Computed values

With r2SCAN+rVV10, we obtain for rhombohedral Na3CuSe2 (R-3c) an average QTAIM charge of Na of 0.84 e, an average QTAIM charge of Cu of 0.06 e and an average QTAIM charge of Se of -1.29 e.
With r2SCAN+rVV10, we obtain for C9H14N3O10S3Tb (P-1) a m_e* (21° from [1−10]) of 9.3 m_0, a m_e* (19° from [110]) of 11 m_0 and an electron effective mass at 10° from the normal to the ab plane of 21 m_0.
With MACE-MPA-0+D3(BJ) (machine-learned potential), we obtain for monoclinic IrSb2(010) surface (P21/c) (d_slab = 13.1 Å) an E_surf of 1.47 J m⁻².
Calculations on NaZnP (P63/mmc) with PET-OMat-S (machine-learned potential) (remark: without LO-TO splitting) yield a highest optical phonon frequency at Γ of 328 cm⁻¹.
Calculations on monoclinic K5IrO6 (C2/m) with r2SCAN meta-GGA yield an effective mass of electrons of 27.00 m_0.
Calculations on hexagonal BaCaSi (P-62m) with r2SCAN meta-GGA yield an electric field gradient V_zz at Ba of 13.8 ×10²¹ V/m², an electric field gradient asymmetry η at the barium nucleus of 0.11, a Ba quadrupolar coupling constant C_Q (absolute value) of 78.5 MHz, a maximum barium nuclear quadrupole resonance (NQR) frequency of 39.3 MHz, an electric field gradient V_zz at Ca of 1.66 ×10²¹ V/m² and an electric field gradient asymmetry η at the calcium nucleus of 0.12.
Calculations on monoclinic In3Sn2GeTe6 (C2/m) with r2SCAN+rVV10 yield a mean Bader atomic volume of indium of 23.2 Å^3, a mean Bader atomic volume of tin of 24.8 Å^3, a mean Bader atomic volume of germanium of 21.3 Å^3 and a mean Bader atomic volume of tellurium of 36.0 Å^3.
With r2SCAN meta-GGA, we obtain for Zr2Ir4SnSi (Amm2) (1 + 1 superlattice) a formation energy per atom of -0.73 eV/atom.
With r2SCAN+rVV10, we obtain for monoclinic UOIBr2 (C2/m) a calculated band gap E_g of 0.72 eV.
With DFT (PBEsol), we obtain for orthorhombic TiIrGe(010) surface (Pnma) (d_slab = 5.9 Å) a vacuum work function of 4.49 eV.
Calculations on mobile electrons in orthorhombic BiTaO4 (Pnc2) with HSE06+SOC yield a Seebeck coefficient S at T = 300 K and doping concentration 1e+18 cm⁻³ of -641 μV K⁻¹, a Seebeck coefficient S at T = 300 K and doping concentration 1e+19 cm⁻³ of -444 μV K⁻¹, a Seebeck coefficient S at T = 300 K and doping concentration 1e+20 cm⁻³ of -252 μV K⁻¹ and a Seebeck coefficient S at T = 300 K and doping concentration 1e+21 cm⁻³ of -88 μV K⁻¹.
Calculations on Bi4CdO9 (P2/c) with r2SCAN meta-GGA yield a B_0 of 97 GPa.
With r2SCAN+rVV10, we obtain for orthorhombic Sr3Ca4Bi4 (Immm) a plasma frequency ω_p of 1.49 eV, a Fermi-surface rms average of v_F of 3.05 ×10⁵ m/s, a product of resistivity and mean free path of 72.2 ×10⁻¹⁶ Ω m², a smallest intraband plasma frequency of 0.45 eV, a largest intraband plasma frequency of 1.86 eV and a ρ_0λ along the best axis of 47.7 ×10⁻¹⁶ Ω m².
With r2SCAN+U+rVV10, we obtain for tetragonal Rb2MoOBr5 (I4mm) a 4p-projected electron count per Br site in the occupied bands of 5.5 and an occupied Br 4p band centre relative to the VBM of -1.75 eV.
With r2SCAN meta-GGA, we obtain for tetragonal Co2MoSi (P4/mmm) an imaginary part of the interband dielectric function at 3 eV of 21 and an imaginary part of the interband dielectric function at 5 eV of 9.7.
Calculations on the CaSc2O4 (001)/InGaSb2 (112) [zincblende (110)] heterojunction with r2SCAN+rVV10 with HSE06 band edges yield a valence band offset of CaSc2O4 with respect to InGaSb2 of -3.41 eV and a conduction band offset of CaSc2O4 with respect to InGaSb2 of 1.68 eV.
Calculations on hole transport in tetragonal KNaNdTaO5 (P4/nmm) with r2SCAN+SOC yield a Seebeck coefficient S at T = 600 K and doping concentration 1e+18 cm⁻³ of 679 μV K⁻¹, a Seebeck coefficient S at T = 600 K and doping concentration 1e+19 cm⁻³ of 481 μV K⁻¹, a Seebeck coefficient S at T = 600 K and doping concentration 1e+20 cm⁻³ of 285 μV K⁻¹ and a Seebeck coefficient S at T = 600 K and doping concentration 1e+21 cm⁻³ of 116 μV K⁻¹.
With r2SCAN meta-GGA, we obtain for Y5Rh2Ag (I4/mcm) an average volume per atom of 24.9 Å³/atom.
Calculations on hexagonal CuAu5 (P-62m) with r2SCAN meta-GGA yield an imaginary part of the interband dielectric function at 0.5 eV of 32, an imaginary part of the interband dielectric function at 0.75 eV of 7.8, an imaginary part of the interband dielectric function at 1 eV of 3.5, an imaginary part of the interband dielectric function at 1.25 eV of 2.6, an imaginary part of the interband dielectric function at 1.5 eV of 3.1 and an imaginary part of the interband dielectric function at 2 eV of 7.8.
Calculations on CdZn5SSe5 (Cm) (+3.6% shear strain between [001] and [010]) with r2SCAN meta-GGA yield a calculated band gap E_g of 1.72 eV.
Calculations on the (10-2) surface of Mn3(PO4)2 (P21/c) (ending in O over MnO) with r2SCAN+U yield a filled surface-state level above E_v of 0.19 eV and a scalar surface stress ½ Tr f (positive if tensile) of 1.8 N/m.
Calculations on monoclinic Sc2BiSbSe4Te2 (Cm) with r2SCAN+D3(BJ) yield a directionally averaged hole effective mass (harmonic mean) of 0.412 m_0.
With r2SCAN meta-GGA, we obtain for CsThReN4 (P21/m) an average volume per atom of 21.5 Å³/atom.
With r2SCAN meta-GGA, we obtain for cubic ScZrCoNi (F-43m) a maximum integrated spin magnetization within an atomic sphere of 1.45 μ_B.